SCAN predicts that BFO (R-3c, #167) (remark: other calculations of this phase find no net moment) has a total spin moment per formula unit of 5.00 μB.
r²SCANh gives Lu4As2O9 (P1) a total spin moment per formula unit of 0.00 μB.
DFT-r2SCAN predicts that La2MnRh4As3 (P-4m2) has a total spin moment per formula unit of 0.00 μB.
r²SCAN+rVV10 gives GdWO4Br (P-1) (remark: the magnetic order is undecided) a total spin moment per formula unit of 0.00 μB.
DFT-r2SCAN predicts that ZrCu8Cd3 (R3m) has a total spin moment per formula unit of 0.00 μB.
DFT-r2SCAN gives CdMg$_{3}$S$_{4}$ (Pmn2$_{1}$, #31) a total spin moment per formula unit of 0.00 μB.
DFT-r2SCAN predicts that cubanite (CuFe2S3) (Pnma) has a total spin moment per formula unit of 0.00 μB.
DFT-r2SCAN predicts that BaBi$_{2}$Ni$_{2}$O$_{7}$ (R32, #155) has a total spin moment per formula unit of 0.00 μB.
DFT-r2SCAN gives NiAg (R-3m) a total spin moment per formula unit of 0.43 μB.
DFT-r2SCAN gives C$_{2}$LiTi$_{3}$ (P6$_{3}$/mmc, #194) a total spin moment per formula unit of 0.00 μB.
DFT-PBE predicts that Rh2ZrGa (Fm-3m) has a total spin moment per formula unit of 0.00 μB.
DFT (LDA) predicts that HfTiBr6 (P-31m) (remark: doubtful: the k-mesh, or the interpolation on it, may be too coarse; another spin order may be lower) has a total spin moment per formula unit of 0.57 μB.
rMS-RPBEl predicts that Fe3CoMnNi (P4mm) (remark: another spin order may be lower) has a total spin moment per formula unit of 11.50 μB.
vdW-DF2 gives CrPt$_{7}$ (Fm-3m, #225) a total spin moment per formula unit of 3.65 μB.
optB86b-vdW predicts that PtSc4Te5 (C2/m) has a total spin moment per formula unit of 0.00 μB.
DFT-r2SCAN predicts that CuMg$_{2}$O$_{8}$V$_{2}$ (P2$_{1}$/c, #14) has a total spin moment per formula unit of 1.00 μB.